Crystal, Space group, System, Method, Maximum distance from Sn to its first-shell neighbors [Å], ε⊥ (normal to the (010) plane) [%]
CSi₂Sn, "Fmm2, No. 42", +1.5% biaxial strain in the (010) plane, r²SCAN, 2.251, -0.818